DFT results

crystal  space group  theory  result
potassium iodate  Pna2_1, no. 33  DFT-r2SCAN  highest piezoelectric coupling k² for thickness-longitudinal vibration 18.3 %; largest d_33 over all crystal orientations 21.4 pC/N; e_33,max 0.91 C m⁻²; largest transverse piezoelectric stress coefficient e31,f of a film clamped in plane 0.35 C m⁻²; piezoelectric voltage coefficient g_33 along the direction of its maximum 206.1 mV m/N; (e31,f²/ε)_max 1.5 GPa
sodium hydride  F-43m, no. 216  DFT-r2SCAN  highest piezoelectric coupling k² for thickness-longitudinal vibration 9.6 %; largest d_33 over all crystal orientations 16.1 pC/N; e_33,max 0.44 C m⁻²; largest transverse piezoelectric stress coefficient e31,f of a film clamped in plane 0.38 C m⁻²; piezoelectric voltage coefficient g_33 along the direction of its maximum 263.7 mV m/N; (e31,f²/ε)_max 2.9 GPa
magnesium orthotitanate  R3m, no. 160  DFT-r2SCAN  highest piezoelectric coupling k² for thickness-longitudinal vibration 1.6 %; largest d_33 over all crystal orientations 3.7 pC/N; e_33,max 0.69 C m⁻²; largest transverse piezoelectric stress coefficient e31,f of a film clamped in plane 0.68 C m⁻²; piezoelectric voltage coefficient g_33 along the direction of its maximum 33.9 mV m/N; (e31,f²/ε)_max 5.2 GPa
Ba2CaI3Cl3  P31m  r²SCAN+rVV10  highest piezoelectric coupling k² for thickness-longitudinal vibration 3.2 %; largest d_33 over all crystal orientations 6.7 pC/N; e_33,max 0.31 C m⁻²; piezoelectric voltage coefficient g_33 along the direction of its maximum 84.0 mV m/N; hydrostatic piezoelectric coefficient d_h 11.9 pC/N; maximum shear piezoelectric coefficient 10.1 pC/N